DFT results

Y$_2$CuNi in P4/mmm was studied in r2SCAN+rVV10, where its cell volume (Z = 1) equals 78.80 Å³ and its volume per atom equals 19.70 Å³. Within DFT-LDA, ScGaN$_2$ in P4/nmm is found to have a unit-cell volume of 81.05 Å³ and a number of formula units Z of 2. Within EAM (force field), CaF2-type PtAl$_2$ is found to have a unit cell volume of 202.8 Å³ and a number of atoms in the cell of 12. Within SevenNet-l3i5 (machine-learned potential), ZnInNO in Pmc21 is found to have a unit cell volume of 114.5 Å³, a number of formula units Z of 2 and a volume per atom of 14.31 Å³. Within r2SCAN meta-GGA, AlB$_2$ in P6/mmm is found to have a volume of the unit cell of 25.34 Å³ and a number of formula units Z of 1. Within DFT-LDA, V3In in P63/mmc is found to have a volume of the conventional unit cell of 116.9 Å³ and a number of atoms in the cell of 8. CdZrO$_3$ in Pnma was studied in DFT (PBEsol), where its unit-cell volume equals 250.3 Å³, its number of formula units Z equals 4 and its volume per atom equals 12.52 Å³. Within r2SCAN meta-GGA, Mn$_5$Co$_2$ in R$\bar{3}$m is found to have a unit-cell volume (hexagonal axes, 21 atoms) of 267.3 Å³. CaLaAl$_4$ in F$\bar{4}$3m was studied in MACE-MPA-0 (machine-learned potential), where its unit cell volume (24 atoms) equals 522.5 Å³ and its volume per atom equals 21.77 Å³. Within r2SCANh, NaLiS in F$\bar{4}$3m is found to have a unit cell volume of 234.4 Å³ and a number of formula units Z of 4. Within SevenNet-l3i5 (machine-learned potential), Cs$_2$CdCl$_2$F$_2$ in I4/mmm is found to have a unit-cell volume (Z = 2) of 432.2 Å³ and a volume per atom of 30.87 Å³. Within r2SCAN meta-GGA, Rh$_2$HfAl in I4/mmm is found to have a unit cell volume of 122.6 Å³ and a number of atoms in the cell of 8.